{"formula": "InBPSb", "sg": "#47", "xc": "PET-OMAD-S (machine-learned potential)", "remark": "without LO-TO splitting", "highest optical phonon frequency at Γ [cm-1]": 291}